Simulation summary

According to r2SCAN+rVV10, the cesium rubidium palladium fluoride CsRb$_2$PdF$_5$ in P4/mbm has a magnetic moment per formula unit of 0.00 μB.

At the r2SCAN level, KMn2FeS4 in P2/c (remark: the magnetic order is undecided) shows a magnetic moment per formula unit of 0.00 μB.

At the r2SCAN level, the silver tantalum oxide AgTa$_3$O$_8$ in Ibam shows a magnetic moment per formula unit of 0.00 μB.

At the r2SCAN+U level, GaCrMoO6 in P42nm shows a magnetic moment per formula unit of 0.00 μB.